First-principles data

r2SCAN gives Cs4 F11 Ni2 Rb3 [I4/mmm, no. 139] a unit cell volume (Z = 2) of 790.0 Å³.